DFT results

Calculations on PbAg2Se2 (space group P-3m1, trigonal) with GGA-PBEsol yield a lowest Γ-point phonon frequency excluding acoustic modes (imaginary reported as negative) of 51.30 cm-1, a directionally averaged linear coefficient of thermal expansion (CTE) at 300 K of 20.12 ppm/K, a CTE perpendicular to c at 300 K of 28.08 ppm/K, a linear expansion coefficient α_∥c at 300 K of 4.195 ppm/K, a Grüneisen γ(300 K) of 2.180 and an isobaric heat capacity at 300 K of 127.35 J/(mol K).

Calculations on Ca2PaH8 (space group Immm, orthorhombic) with r²SCAN yield a formation energy relative to the convex hull of 0.0 meV/atom, a cohesive energy E_c of 3.22 eV/atom, a DOS at the Fermi level of 0.14 per eV per atom, an unenhanced Sommerfeld coefficient γ of 3.7 mJ/(mol K²), a mass per unit volume of 4.73 g/cc and a ΔH_f (incl. SOC) of -0.563 eV/atom.

With r²SCAN, we obtain for FePt2O6 (space group P-31m, trigonal) a molar heat capacity at constant volume at 50 K of 22.5 J/(mol K), a molar heat capacity at constant volume at 100 K of 63.9 J/(mol K), a molar heat capacity at constant volume at 200 K of 128.7 J/(mol K), a molar heat capacity at constant volume at 298 K of 167.4 J/(mol K), a molar heat capacity at constant volume at 600 K of 207.0 J/(mol K) and a molar heat capacity at constant volume at 1000 K of 217.8 J/(mol K).

Calculations on VMnIr6 (space group P4/mmm, tetragonal) with r²SCAN yield a formation energy relative to the convex hull of 9 meV/atom, a cohesive energy E_c of 6.72 eV/atom, a DOS at the Fermi level of 0.74 per eV per atom, an unenhanced Sommerfeld coefficient γ of 14.00 mJ/(mol K²), a mass per unit volume of 18.83 g/cc and a ΔH_f (incl. SOC) of -0.395 eV/atom.